DFT results

InHBr [Immm] | PBEsol | conventional cell volume (12 atoms): 312.8 Å³
monoclinic Ge$_3$MgO$_4$ [P2$_1$/m] | SevenNet-l3i5 (machine-learned potential) | volume of the unit cell: 216.6 Å³ | number of formula units Z: 2
monoclinic SbSe$_6$Tl$_5$ [C2/m] | r²SCAN+rVV10 | volume of the conventional unit cell: 661.0 Å³ | number of atoms in the cell: 24 | volume per atom: 27.54 Å³
cubic Ni$_3$S$_4$ [Fd$\bar{3}$m] | PBE | unit cell volume: 846.4 Å³ | number of atoms in the cell: 56 | volume per atom: 15.11 Å³
triclinic ordered Sc$_2$Si$_{0.5}$Ge$_{1.5}$O$_7$ [P1] | r2SCAN | cell volume (22 atoms): 267.2 Å³
orthorhombic BiN$_{12}$Ni$_{11}$Zr$_{36}$ [Pmm2] | r2SCAN | unit-cell volume (60 atoms): 984.6 Å³
KHgSb [P63/mmc] | PBEsol | volume of the unit cell (Z = 2): 202.4 Å³ | volume per atom: 33.74 Å³
monazite-type BiPO4 [P21/c] | r2SCAN | cell volume V: 297.1 Å³ | number of atoms in the cell: 24 | volume per atom: 12.38 Å³